DFT results

Ni6AuZn2 in C2/m | r2SCAN | distance to the convex hull 57 meV/atom | cohesive energy 3.87 eV atom⁻¹ | Fermi-level density of states 0.93 per eV per atom | unenhanced Sommerfeld coefficient γ 19.62 mJ/(mol K²) | calculated density 10.64 g/cm^3 | DFT+SOC formation energy -0.067 eV atom⁻¹
Ga5 Ir1 Nb1 in P4/mmm | PBEsol+DMFT | electronic specific heat coefficient 8.155 mJ/(mol K²)
As1 Ni5 V1 in P4/mmm | PBEsol+DMFT | electronic specific heat coefficient 37.618 mJ/(mol K²)
Hf2 In1 Sb3 in P-4m2 | r2SCAN | distance to the convex hull 81 meV/atom | cohesive energy 4.21 eV atom⁻¹ | Fermi-level density of states 0.36 per eV per atom | unenhanced Sommerfeld coefficient γ 5.16 mJ/(mol K²) | calculated density 9.83 g/cm^3 | DFT+SOC formation energy -0.422 eV atom⁻¹
Ge1 Ru1 Si1 in P4/nmm | PBEsol+DMFT | electronic specific heat coefficient 2.325 mJ/(mol K²)
Sr1 Te2 Y1 in R-3m | r2SCAN+rVV10 | distance to the convex hull 37 meV/atom | cohesive energy 4.60 eV atom⁻¹ | Fermi-level density of states 0.44 per eV per atom | unenhanced Sommerfeld coefficient γ 4.12 mJ/(mol K²) | calculated density 5.55 g/cm^3 | DFT+SOC formation energy -1.763 eV atom⁻¹
Sc4Sn2CN in P-3m1 | r2SCAN | distance to the convex hull 19 meV/atom | cohesive energy 5.48 eV atom⁻¹ | Fermi-level density of states 0.40 per eV per atom | unenhanced Sommerfeld coefficient γ 7.52 mJ/(mol K²) | calculated density 5.24 g/cm^3 | DFT+SOC formation energy -1.097 eV atom⁻¹
Be1 Ge4 Ni11 in I41/amd, element: Be | a learned potential, harmonic, at constant volume, without any electrons' part, on a structure that the potential relaxed and DFT didn't | harmonic phonon heat capacity at 298 K calculated with a machine-learned potential 365 J/(mol K)
Ca2RhIrGe2 in Ibam | r2SCAN | distance to the convex hull 31 meV/atom | cohesive energy 4.86 eV atom⁻¹ | Fermi-level density of states 0.47 per eV per atom | unenhanced Sommerfeld coefficient γ 6.60 mJ/(mol K²) | calculated density 7.13 g/cm^3 | DFT+SOC formation energy -0.770 eV atom⁻¹
Mg1 Rh3 in Imm2 | r2SCAN | distance to the convex hull 0.0 meV/atom | cohesive energy 4.77 eV atom⁻¹ | Fermi-level density of states 0.60 per eV per atom | unenhanced Sommerfeld coefficient γ 5.60 mJ/(mol K²) | calculated density 9.79 g/cm^3
B1 Ca1 Si1 in P-6m2 | r2SCAN | distance to the convex hull 97 meV/atom | cohesive energy 4.75 eV atom⁻¹ | Fermi-level density of states 0.31 per eV per atom | unenhanced Sommerfeld coefficient γ 2.19 mJ/(mol K²) | calculated density 2.75 g/cm^3
S1 Te1 Ti1 in R-3m, sheet, N = 2 layers | PBEsol+DMFT | electronic specific heat coefficient 4.182 mJ/(mol K²)